DFT results

Formula & Space group & Functional & Remark & Result \\
\hline
SrZnSnS$_{4}$ & I-4, no. 82 & r2SCAN & - & net magnetic moment 0.00 μB/formula unit \\
Rb$_{2}$Nb$_{6}$P$_{3}$S$_{6}$ & P-62m, no. 189 & r2SCAN & - & total magnetic moment per formula unit 0.00 μB \\
Sc4ZnGa3 & R-3m & r2SCAN & - & total magnetic moment per formula unit 0.00 μB \\
ThNi$_{2}$In & Pmma, no. 51 & r2SCAN & - & magnetic moment 0.00 μB per formula unit \\
Ti$_{2}$WVO$_{8}$ & Cm, no. 8 & r2SCAN & another spin order may be lower & total magnetic moment 2.35 μB per formula unit \\
Mn$_{7}$Pb & Fm-3m, no. 225 & PBEsol & doubtful; another spin order may be lower & total spin moment per formula unit 8.44 μB \\
Fe$_{2}$Ir$_{3}$Zn & P4/mmm, no. 123 & r2SCAN & - & magnetic moment 6.20 μB/formula unit \\
PtBr$_{2}$ & Immm, no. 71 & r2SCAN+rVV10 & - & net magnetic moment 0.00 μB per formula unit \\
Mo$_{4}$Co$_{3}$Pt$_{3}$ & P3m1, no. 156 & r2SCAN & another spin order may be lower & total spin moment 5.10 μB per formula unit \\
Ca$_{2}$AgAsSe & P6$_{3}$/mmc, no. 194 & HSE06 & - & total magnetic moment 0.00 μB/formula unit \\
HfTaO3N & P21 & r2SCAN & - & magnetic moment 0.00 μB/formula unit \\
PdBi$_{2}$MnO$_{6}$ & C2/c, no. 15 & PBE+U & - & magnetic moment 0.00 μB/formula unit \\